Calculations on α-germanium(IV) nitride with MACE-MPA-0 (machine-learned potential) yield a unit cell volume of 359.3 Å³, a number of atoms in the cell of 28 and a volume per atom of 12.83 Å³.
With r2SCAN, we obtain for AuAg (Pmma, #51) a unit cell volume (4 atoms) of 69.69 Å³.
With PBEsol, we obtain for CsKBe2Br6 (Cm) a unit cell volume (20 atoms) of 628.1 Å³ and a volume per atom of 31.40 Å³.
With PBEsol, we obtain for In2AlAs3 (Pm, #6) a unit cell volume (12 atoms) of 314.3 Å³.
Calculations on Zr5As4 (P63/mcm, #193) with r2SCAN yield a unit cell volume (18 atoms) of 339.7 Å³ and a volume per atom of 18.87 Å³.
With rev-vdW-DF2, we obtain for CaTlSCl (R3m, #160) a unit cell volume (hexagonal axes) of 332.5 Å³ and a number of atoms in the cell of 12.
With HSEsol, we obtain for Al31Sn2Sb15As16 (P1) a unit cell volume of 1640 Å³ and a number of formula units Z of 1.
Calculations on AgSbSe2 (silver antimony selenide) (R-3m, #166) with r2SCAN yield a unit cell volume (hexagonal axes) of 285.7 Å³, a number of atoms in the cell of 12 and a volume per atom of 23.81 Å³.
With r2SCAN+rVV10, we obtain for Tl2In10Ge3Te19 (C2, #5) a unit cell volume of 2385 Å³ and a number of atoms in the cell of 68.
With HSE06, we obtain for Li2SrPbSb2 (P-3m1, #164) a unit cell volume of 159.3 Å³, a number of atoms in the cell of 6 and a volume per atom of 26.56 Å³.
With r2SCAN, we obtain for Mg6CuZn (I4/mmm, #139) a unit cell volume (16 atoms) of 309.7 Å³ and a volume per atom of 19.35 Å³.
Calculations on HfSiSe (hafnium silicon selenide) (P4/nmm, #129) with r2SCAN yield a unit cell volume of 115.7 Å³ and a number of atoms in the cell of 6.
Calculations on CaMgP2Te3Se3 (P1, #1) with rev-vdW-DF2 yield a unit cell volume of 283.7 Å³ and a number of formula units Z of 1.
With PBE, we obtain for Hf2Co3Pt3B2 (P4mm, #99) a unit cell volume of 134.6 Å³, a number of atoms in the cell of 10 and a volume per atom of 13.46 Å³.
With LDA, we obtain for WMoS2Te2 (P-6m2, #187) a unit cell volume of 122.3 Å³ and a number of atoms in the cell of 6.
Calculations on Cd4SnGeSi2N8 (P1, #1) with PBEsol yield a unit cell volume of 208.0 Å³, a number of formula units Z of 1 and a volume per atom of 13.00 Å³.